First-principles data

Formula; Space group; System; Method; Result
rhombohedral Sc3In3HfSe8; R-3m; at 300 K; r2SCAN+rVV10; "median speed (heat carriers along the best direction) 1.3 km/s; median lifetime (heat carriers along the best direction) 2.4 ps"
triclinic C4H12O6P2; P-1; -; r2SCAN+rVV10; "mean Bader basin volume (C) 9.5 Å³; mean Bader basin volume (H) 4.9 Å³; mean Bader basin volume (P) 3.5 Å³; mean Bader basin volume (O) 18.1 Å³"